Computed values

1. scandium rhodium silicide (ScRh3Si2) (Imma, no. 74): r2SCAN ΔE_f -1.0 eV per atom